Simulation summary

ScMg5Ga6 (Immm) by r2SCAN meta-GGA (remark: metallic, and in good metals electrons carry most of the heat) -> bulk over shear modulus 1.91, longitudinal sound speed 4.81 km/s, transverse sound speed 2.67 km/s, mean sound speed 2.98 km/s, Debye temperature 336 K, minimum lattice thermal conductivity 0.81 W/(m K)